| crystal | space group | functional | result |
|---|---|---|---|
| K₆CaCl₈ | Fm-3m | r²SCAN+rVV10 | electron DOS effective mass 0.48 m0; effective density of states for electrons at room temperature 8.3e+18 cm⁻³; energy difference between the first and second conduction bands 0.88 eV; m_h 7.5 m0; valence-band density-of-states effective mass 11 m0; effective valence band density of states (300 K) 9.6e+20 cm⁻³ |
| K₂MnInCl₆ | P-1 | r²SCAN+U+rVV10 | electron DOS effective mass 1.1 m0; effective density of states for electrons at room temperature 3e+19 cm⁻³; separation between the lowest conduction band and the next one of the same spin 0.03 eV; m_h 3.8 m0; valence-band density-of-states effective mass 4.1 m0; effective valence band density of states (300 K) 2.1e+20 cm⁻³ |
| YBiO₂Br₂ | P4mm | r²SCAN+rVV10 | electron DOS effective mass 0.31 m0; effective density of states for electrons at room temperature 4.3e+18 cm⁻³; energy difference between the first and second conduction bands 1.90 eV; m_h 1.6 m0; valence-band density-of-states effective mass 6.8 m0; effective valence band density of states (300 K) 4.5e+20 cm⁻³ |
| AuAlSe2 | I-42m | r²SCAN+rVV10 | electron DOS effective mass 1.0 m0; effective density of states for electrons at room temperature 2.6e+19 cm⁻³; energy difference between the first and second conduction bands 0.19 eV; m_h 0.62 m0; valence-band density-of-states effective mass 2.0 m0; effective valence band density of states (300 K) 7e+19 cm⁻³ |
| Na₂Mg₂FeH₈ | Pbam | DFT-r2SCAN | electron DOS effective mass 2.4 m0; effective density of states for electrons at room temperature 9.3e+19 cm⁻³; energy difference between the first and second conduction bands 0.00 eV; m_h 13 m0; valence-band density-of-states effective mass 11 m0; effective valence band density of states (300 K) 9.5e+20 cm⁻³ |
| CrTiVO₆ | P4₂nm | r²SCAN+U | electron DOS effective mass 1.3 m0; effective density of states for electrons at room temperature 3.5e+19 cm⁻³; separation between the lowest conduction band and the next one of the same spin 0.00 eV; separation between E_c↑ and E_c↓ 0.36 eV; m_h 2.3 m0; valence-band density-of-states effective mass 2.9 m0 |
| SrCa2F7 | C2/m | DFT-r2SCAN | electron DOS effective mass 23 m0; effective density of states for electrons at room temperature 2.7e+21 cm⁻³; m_h 8.8 m0; valence-band density-of-states effective mass 8.1 m0; effective valence band density of states (300 K) 5.7e+20 cm⁻³; energy offset ΔE to the next same-spin valence band 0.06 eV |
| Eu2TeBr2 | R-3m | r²SCAN+rVV10 | electron DOS effective mass 0.98 m0; effective density of states for electrons at room temperature 2.4e+19 cm⁻³; separation between the lowest conduction band and the next one of the same spin 1.30 eV; separation between E_c↑ and E_c↓ 0.45 eV; m_h 6.6 m0; valence-band density-of-states effective mass 6.1 m0 |
| Fr₂AcAgCl₆ | Fm-3m | r²SCAN+rVV10 | electron DOS effective mass 0.35 m0; effective density of states for electrons at room temperature 5.3e+18 cm⁻³; energy difference between the first and second conduction bands 0.90 eV; m_h 1.1 m0; valence-band density-of-states effective mass 8.7 m0; effective valence band density of states (300 K) 6.5e+20 cm⁻³ |
| Sm2CoMnO6 | P21/c | r²SCAN+U | electron DOS effective mass 2.4 m0; effective density of states for electrons at room temperature 9.5e+19 cm⁻³; separation between the lowest conduction band and the next one of the same spin 0.00 eV; separation between E_c↑ and E_c↓ 0.91 eV; m_h 2.6 m0; valence-band density-of-states effective mass 3.0 m0 |
| Cs2LaPrS4 | P2/m | r²SCAN+rVV10 | electron DOS effective mass 1.0 m0; effective density of states for electrons at room temperature 2.6e+19 cm⁻³; energy difference between the first and second conduction bands 0.02 eV; m_h 1.4 m0; valence-band density-of-states effective mass 2.9 m0; effective valence band density of states (300 K) 1.2e+20 cm⁻³ |
| RuIrF₆ | R-3 | DFT-r2SCAN | electron DOS effective mass 7.5 m0; effective density of states for electrons at room temperature 5.2e+20 cm⁻³; separation between the lowest conduction band and the next one of the same spin 1.10 eV; separation between E_c↑ and E_c↓ 0.94 eV; m_h 6.1 m0; valence-band density-of-states effective mass 16 m0 |
| InUCl₄ | C2/c | r²SCAN+U | electron DOS effective mass 4.0 m0; effective density of states for electrons at room temperature 2e+20 cm⁻³; separation between the lowest conduction band and the next one of the same spin 0.00 eV; separation between E_c↑ and E_c↓ 0.21 eV; m_h 12 m0; valence-band density-of-states effective mass 5.4 m0 |
| half-Heusler FeZrTe | - | DFT-r2SCAN | electron DOS effective mass 5.7 m0; effective density of states for electrons at room temperature 3.4e+20 cm⁻³; energy difference between the first and second conduction bands 0.09 eV; m_h 1.1 m0; valence-band density-of-states effective mass 4.1 m0; effective valence band density of states (300 K) 2.1e+20 cm⁻³ |
| Sr₂CaNpO₆ | P2₁/c | DFT-r2SCAN | electron DOS effective mass 6.0 m0; effective density of states for electrons at room temperature 3.7e+20 cm⁻³; separation between the lowest conduction band and the next one of the same spin 0.00 eV; separation between E_c↑ and E_c↓ 0.09 eV; valence-band density-of-states effective mass 33 m0; effective valence band density of states (300 K) 4.8e+21 cm⁻³ |
| Zn₃GaAlSe₆ | R3 | DFT-r2SCAN | electron DOS effective mass 0.19 m0; effective density of states for electrons at room temperature 2e+18 cm⁻³; energy difference between the first and second conduction bands 0.69 eV; m_h 1.1 m0; valence-band density-of-states effective mass 2.9 m0; effective valence band density of states (300 K) 1.2e+20 cm⁻³ |